## CoI3 in C2/m
GLLB-SC results
remark: doubtful
electron effective mass: 1.14 m_0

## Mg32Si15B in Im-3m
r2SCANh results
net magnetic moment μ: 0.0 μB per atom